TaAsO5 (No. 129), -3.6% uniaxial strain along [110], other dimensions held / PBEsol / low-frequency dielectric constant: 16.7
SrTiSi2O7 (No. 63) / r2SCAN / low-frequency dielectric constant: 9.6
YCuSe2 (P3m1) / r2SCAN / low-frequency dielectric constant: 14.9
K2SF6 (No. 225) / PBEsol / low-frequency dielectric constant: 10.1
KNO2 (Cm) / r2SCAN / low-frequency dielectric constant: 4.3 [experimental value: KNO2 (phase not stated): static permittivity 25 (305 K)]
CaZn7O8 (No. 156) / r2SCAN / low-frequency dielectric constant: 9.0
rhombohedral Al4C3 (No. 166) / HSE06 / low-frequency dielectric constant: 15.8
In2O3 (No. 148), +1.5% shear strain between [11-20] and [1-100] / r2SCAN / low-frequency dielectric constant: 11.3
MgMnVF6 (No. 102) / r2SCAN+U and HSE06 / low-frequency dielectric constant: 5.4
CsCuZrSe3 (No. 63) / r2SCAN and r2SCAN+rVV10 / low-frequency dielectric constant: 72.3
cubic perovskite CsMgCl3, at 1 GPa / BLYP / low-frequency dielectric constant: 11.1
Li2LaScTe4 (No. 10) / PBEsol (remark: doubtful) / low-frequency dielectric constant: 25.5
NaErO2 (No. 166) / r2SCAN / low-frequency dielectric constant: 13.2
MgIn2S4 (Fd-3m) / r2SCAN / low-frequency dielectric constant: 11.4
Sr2Sb2O7 weberite / r2SCAN / low-frequency dielectric constant: 13.4
Sr3Al2P4 (No. 15) / r2SCAN / low-frequency dielectric constant: 14.9
La2FeSbO7 (No. 74) / r2SCAN+U and HSE06 / low-frequency dielectric constant: 22.3
Ca(HF2)2 (No. 70) / r2SCAN / low-frequency dielectric constant: 10.0
ScTaN2O (No. 26) / r2SCAN / low-frequency dielectric constant: 31.3
KHBr2 (I4/mcm) / r2SCAN+D3(BJ) / low-frequency dielectric constant: 7.7
Ba2Co(SeO3)2Cl2 (No. 58) / r2SCAN+U and HSE06 / low-frequency dielectric constant: 9.5
Sr3Ga3Ge2SbO14 (P321) / r2SCAN+D3(BJ) / low-frequency dielectric constant: 13.2
Al2Ti2SnSi2O13 (No. 149) / r2SCAN / low-frequency dielectric constant: 11.3
LiSiBO4 (No. 82) / HSE06 / low-frequency dielectric constant: 5.9